* Ca3SeSiC2 (Cmmm): r²SCAN unit cell volume (Z = 2) 353.4 Å³
* ScTaAu8 (P4/m): BEEF-vdW unit cell volume (10 atoms) 183.3 Å³
* TiMo2N3 (P-6m2): r²SCAN volume of the unit cell (12 atoms) 118.4 Å³
* lithium aluminum tetrafluoride (C2/c): HSE cell volume (24 atoms) 287.3 Å³
* elemental tin (P6_3/mmc): GFN1-xTB (tight binding) unit cell volume 275.7 Å³, number of atoms in the cell 8
* Zn2FeO3 (Cmc2_1): HSE unit cell volume 291.6 Å³, number of formula units Z 4
* MgHfCu4 (F-43m): GGA-PBEsol volume of the unit cell (24 atoms) 336.8 Å³, volume per atom 14.03 Å³
* K3Ca2TcO6 (C2/m): r²SCAN cell volume V 351.6 Å³, number of formula units Z 2
* AuI (P42/ncm): HSE cell volume V 333.5 Å³, number of atoms in the cell 8
* BaZnPF (P4/nmm): PET-MAD-S 1.6+D3(BJ) (machine-learned potential) volume of the unit cell 159.5 Å³, number of formula units Z 2
* La5YIn2N2 (I4/mmm): r²SCAN volume of the unit cell (20 atoms) 527.2 Å³
* GeGa2Sb2S7 (P3m1): r²SCAN+rVV10 cell volume V (12 atoms) 253.3 Å³
* ordered Cd0.5Zn0.5SnO3 (R3): GGA-PBEsol unit-cell volume (hexagonal axes) 364.7 Å³, number of atoms in the cell 30
* BeZn3Se4 (P3m1): PET-OMAD-S+D3(BJ) (machine-learned potential) conventional cell volume (8 atoms) 162.8 Å³, volume per atom 20.35 Å³
* VS2H (R3m): r²SCAN+D3(BJ) cell volume (hexagonal axes) 156.4 Å³, number of formula units Z 3, volume per atom 13.03 Å³
* ScSeO (Cmce): r²SCAN+D3(BJ)-ATM unit cell volume (24 atoms) 367.7 Å³